DFT results

IrIn2BiO8 (space group Cmmm) by r²SCAN -> ΔEf -1.30 eV per atom
C6H4N2O6 (space group P21/c) by HSE -> theoretical band gap Eg 3.22 eV